First-principles data

Formula; Space group; Case; Theory; Remark; Result
orthorhombic Sc2Se3 (scandium sesquiselenide); Immm, no. 71; -; DFT-r2SCAN; -; "field gradient Vzz (Sc) 1.02 ×10²¹ V/m²; field gradient's asymmetry (Sc) 0.01; quadrupole coupling size (Sc) 5.41 MHz; highest NQR line (Sc) 1.16 MHz"
BaAg2SnTeS3; P1; electrons; HSE06 with spin–orbit coupling; -; highest power factor over relaxation time (with a coefficient of at least 100 microvolt per K, 300 K) 2.6 ×10¹⁰ W/(m K² s)
rhombohedral Na4PmTm3Te8; R-3m, no. 166; -; r2SCAN+rVV10 shifted to the HSE06 gap; 4f levels left out; "calculated onset above band gap 1.00 eV; onset of direct absorption at 10 per μm 2.94 eV; direct absorption at 589 nm 0.19 per μm; efficiency of an ideal solar cell 0.5 μm thick by direct absorption 9.3 %"
monoclinic KScGeS4; P2_1/m, no. 11; -; r2SCAN+rVV10; -; "quadrupole coupling size (Sc) 17.6 MHz; highest NQR line (Sc) 3.51 MHz; field gradient Vzz (Ge) 3.41 ×10²¹ V/m²; field gradient's asymmetry (Ge) 0.55; quadrupole coupling size (Ge) 16.1 MHz; highest NQR line (Ge) 2.63 MHz"
Sc3OsRuAu; I4/mmm; -; PET-OMAD-S (machine-learned potential); -; formation energy -0.63 eV/atom
Co7Ni; Fm-3m; -; DFT-r2SCAN; -; bulk modulus 212 GPa
LaPd2InGa2; P-3m1; -; DFT-r2SCAN; -; volume 20.2 Å³/atom
orthorhombic BaAu2SnS4; C222_1, no. 20; -; DFT-HSE06; -; "electronic permittivity 6.36; refractive index 2.52; birefringence 0.357; reflectance below the gap 0.187; electronic polarisability 30.9 Å³ per formula unit"